{"compound": "UWN4", "space_group": "P4/mmm", "method": "r²SCAN", "cell volume per atom [A^3/atom]": 11}
{"compound": "La2PdGa", "space_group": "Amm2", "method": "SevenNet-l3i5 (machine-learned potential)", "remark": "doubtful: it relaxed to a cell whose proportions differ from the given one's by over 8%", "cell volume per atom [A^3/atom]": 27}
{"compound": "HfV2SiC4", "space_group": "P3m1", "method": "r²SCAN", "cell volume per atom [A^3/atom]": 12}
{"compound": "AgRbK2OI2", "space_group": "I4mm", "method": "r2SCAN+D3(BJ)", "cell volume per atom [A^3/atom]": 33}
{"compound": "Mg6Ge2Si", "space_group": "Immm", "method": "r²SCAN", "cell volume per atom [A^3/atom]": 21}
{"compound": "C26H20MnN10O4S2", "space_group": "P-1", "method": "r2SCAN+rVV10", "cell volume per atom [A^3/atom]": 11}
{"compound": "ordered CdSe0.2Te0.8", "space_group": "R3m", "system": "-3% biaxial strain parallel to (0001)", "method": "GGA-PBEsol", "cell volume per atom [A^3/atom]": 32}
{"compound": "NbCrB", "space_group": "Pnma", "method": "r²SCAN", "cell volume per atom [A^3/atom]": 11}
{"compound": "La4In2C", "space_group": "I41/amd", "method": "r²SCAN", "cell volume per atom [A^3/atom]": 29}
{"compound": "Ti4CSb2", "space_group": "I4/mmm", "method": "r²SCAN", "cell volume per atom [A^3/atom]": 18}
{"compound": "ordered Cs0.5Rb0.5HTe", "space_group": "Pm", "system": "1/1 superlattice", "method": "r2SCAN+D3(BJ)-ATM", "cell volume per atom [A^3/atom]": 37}
{"compound": "Co2FeOsO6", "space_group": "R3", "method": "r2SCAN+U", "cell volume per atom [A^3/atom]": 10}